Calculated properties

According to PBEsol, ordered InP<sub>0.75</sub>Sb<sub>0.25</sub> (P-43m) has an empirically predicted hardness H<sub>V</sub> of 4.159 GPa, a longitudinal wave velocity of the polycrystalline aggregate of 4.331 km s⁻¹, a transverse wave speed c<sub>T</sub> in a polycrystalline solid of 2.329 km s⁻¹ and an elastic-constant Debye temperature T<sub>D</sub> of 256.3 K.